LDA gives Mg2SiGeAs4 (I-4) a unit cell volume of 372.7 Å³, a number of atoms in the cell of 16 and a volume per atom of 23.30 Å³.
r2SCAN+rVV10 gives tetragonal CdSnAs2 (#115) a unit cell volume (4 atoms) of 111.7 Å³.
r2SCAN+SOC gives Ba4Cd2BiAs3 (Cm) a unit cell volume (20 atoms) of 693.3 Å³ and a volume per atom of 34.67 Å³.
rev-vdW-DF2 predicts that GeSb2Se4 (R3m) has a unit cell volume (hexagonal axes) of 545.8 Å³, a number of atoms in the cell of 21 and a volume per atom of 25.99 Å³.
r²SCAN predicts that Ag3O (P-31m) has a unit cell volume (8 atoms) of 122.0 Å³.
HSE predicts that monoclinic Co2PdPtNi8 (#12) (remark: doubtful) has a unit cell volume (24 atoms) of 291.4 Å³.
PET-OMat-S (machine-learned potential) gives FeCo4In5 (P4/mmm) a unit cell volume (Z = 1) of 154.5 Å³.
r²SCAN gives monoclinic BeP2O4F4 (#5) a unit cell volume of 298.3 Å³ and a number of formula units Z of 2.